Calculated properties

At the PET-OMat-S (machine-learned potential) level, Ti₆In₂N in No. 164 shows a lowest zone-centre optic mode frequency (negative when imaginary) of 98.76 cm⁻¹.

According to PET-OMAD-S (machine-learned potential), Mg₄Cu₃In in No. 123 (remark: doubtful: it relaxed to a cell whose proportions differ from the given one's by over 8%) has a lowest zone-centre optic mode frequency (negative when imaginary) of 65.89 cm⁻¹.

At the MACE-MPA-0 (machine-learned potential) level, MgTaZn in No. 129 shows a lowest zone-centre optic mode frequency (negative when imaginary) of 25.13 cm⁻¹.

At the PBEsol level, Hf3TaN3 in R3m (on the lattice of Hf3ZrN3) shows a lowest zone-centre optic mode frequency (negative when imaginary) of 56.66 cm⁻¹.

According to B3LYP+SOC, BePbZn₂S₄ in No. 121 (lattice parameters set to BeHgZn₂S₄ values) has a lowest zone-centre optic mode frequency (negative when imaginary) of 47.01 cm⁻¹.

According to rVV10, Ta₂Pt₃S₂Se₈ in No. 12 has a lowest zone-centre optic mode frequency (negative when imaginary) of 35.37 cm⁻¹.

According to r2SCAN, AuSn₂ in No. 166 ([112̄0], [0001] shear strain component = +0.75%) has a lowest zone-centre optic mode frequency (negative when imaginary) of 88.93 cm⁻¹.

At the CHGNet 0.3.0 (machine-learned potential) level, AuAgCl₆ in No. 148 shows a lowest zone-centre optic mode frequency (negative when imaginary) of -86.98 cm⁻¹.

At the PBEsol level, Rb₂AuBr in No. 160 shows a lowest zone-centre optic mode frequency (negative when imaginary) of 46.04 cm⁻¹, an average ε_∞ of 3.233, a static refractive index n(0) averaged over directions of 1.798 and a signed birefringence (n_ε − n_ω) of -0.007.

At the MACE-MPA-0 (machine-learned potential) level, AsPO4 in Cmcm (remark: doubtful: it relaxed to a cell whose proportions differ from the given one's by over 8%) shows a lowest zone-centre optic mode frequency (negative when imaginary) of -38.99 cm⁻¹.

According to MACE-MPA-0 (machine-learned potential), Hf₂Mo in No. 123 has a lowest zone-centre optic mode frequency (negative when imaginary) of 45.59 cm⁻¹.

At the PET-OMAD-S (machine-learned potential) level, HgGaAlSeTe₃ in No. 1 shows a lowest zone-centre optic mode frequency (negative when imaginary) of 38.34 cm⁻¹.

At the PBEsol level, CaCu₂Zn₂B in No. 123 shows a lowest zone-centre optic mode frequency (negative when imaginary) of -95.46 cm⁻¹.

At the PET-MAD-S 1.6 (machine-learned potential) level, Zn₃Se₂Te in No. 44 shows a lowest zone-centre optic mode frequency (negative when imaginary) of 64.09 cm⁻¹.

At the HSE03+SOC level, ordered Rb₂S₀.₅Se₀.₅ in No. 123 (+0.5% biaxial strain parallel to (001)) shows a lowest zone-centre optic mode frequency (negative when imaginary) of 45.00 cm⁻¹.

According to PBEsol, CaZn4O5 in C2/m has a lowest zone-centre optic mode frequency (negative when imaginary) of 104.3 cm⁻¹, an average ε_∞ of 5.154 and a static refractive index n(0) averaged over directions of 2.270.